Simulation summary

Pt4Zn3Al (space group Fmmm) by PBEsol → volume of the conventional unit cell (Z = 4) 448.4 Å³
Y₆CAs₂ (space group P2₁/c) by r²SCAN → unit cell volume (Z = 2) 448.2 Å³, volume per atom 24.90 Å³
GaAl₅N₅As (space group R3) by r²SCAN → cell volume (hexagonal axes, Z = 3) 438.1 Å³
BeCd3Te4 (space group P-43m) by PBEsol → unit cell volume (8 atoms) 246.2 Å³
PdPt5Fe2 (space group I4/mmm) by HSEsol (remark: not the ground state) → cell volume 229.0 Å³, number of atoms in the cell 16
wurtzite MnO (space group P63mc) by r2SCAN+U → cell volume 53.20 Å³, number of formula units Z 2
phenacite-type trigermanium tetranitride by r²SCAN → unit-cell volume 173.7 Å³, number of formula units Z 2, volume per atom 12.41 Å³
SrMg3Cu (space group P21/m) by r²SCAN → unit cell volume (10 atoms) 246.7 Å³
TaNbSb₂ (space group Imm2) by PBE → unit cell volume 171.2 Å³, number of atoms in the cell 8
Fe₄CoPt₂Ni (space group Amm2) by EAM (force field) → volume of the unit cell (Z = 2) 187.5 Å³
Co₃Pd₅Ni₂ (space group P3m1) by PBE → unit cell volume 133.6 Å³, number of atoms in the cell 10
YPtGa2Al4 (space group P4/mmm) by PBEsol → cell volume V (Z = 1) 145.3 Å³